First-principles data

| Formula | Symmetry | Theory | Δn(ω→0) (IPA on HSE06 bands) | n(0) (HSE06, IPA) |
|---|---|---|---|---|
| manganese selenate (MnSeO₄) | #63 | HSE06 with independent particles, at long wavelengths | 0.017 | 1.74 |